First-principles data

At the PBEsol level, Cd2NH [R-3m, No. 166] shows a unit cell volume (hexagonal axes, Z = 3) of 157.1 Å³. At the PBEsol level, FeCo2Ga [P4/mmm, No. 123] shows a unit cell volume of 44.87 Å³ and a number of formula units Z of 1. At the SCAN+rVV10 level, GaAlS2 [P-6m2, No. 187] shows a unit cell volume of 172.6 Å³ and a number of formula units Z of 2. According to SevenNet-l3i5 (machine-learned potential), Cd4SSeTe2 [P-4m2] has a unit cell volume of 255.8 Å³, a number of formula units Z of 1 and a volume per atom of 31.97 Å³. According to optB88-vdW, AgGeSiP3 [Cm, No. 8] has a unit cell volume (12 atoms) of 251.7 Å³ and a volume per atom of 20.97 Å³. According to r2SCAN, KSCN [Pbcm] has a unit cell volume of 335.5 Å³ and a number of atoms in the cell of 16. According to PBEsol, zinc-blende CdSe [F-43m, No. 216] has a unit cell volume (Z = 4) of 226.4 Å³ and a volume per atom of 28.31 Å³. At the revPBE+D3 level, LiSn2As2 [R-3m] shows a unit cell volume (hexagonal axes, 15 atoms) of 327.8 Å³. At the HSE06 level, La4Ag2As4SO [Cm, No. 8] shows a unit cell volume (24 atoms) of 582.1 Å³. According to r2SCAN+D3(BJ), Ga5NP3As [R3m, No. 160] has a unit cell volume (hexagonal axes, Z = 3) of 559.8 Å³. At the PBE level, YSc2N3 [P21/m, No. 11] shows a unit cell volume (12 atoms) of 151.4 Å³ and a volume per atom of 12.62 Å³. According to MS-B86bl, MnFe7N2 [I4/mmm] has a unit cell volume (20 atoms) of 220.9 Å³. According to PBEsol, half-Heusler HfPdSn [F-43m] has a unit cell volume of 248.0 Å³ and a number of atoms in the cell of 12. At the PBEsol level, InGaScAlO6 [Cm, No. 8] shows a unit cell volume (Z = 2) of 226.9 Å³. At the PBE level, TmCr2B2 [Cmcm] shows a unit cell volume of 485.6 Å³ and a number of formula units Z of 8. According to r2SCAN, BaCuAs2 [Cmcm] has a unit cell volume of 365.6 Å³ and a number of atoms in the cell of 16.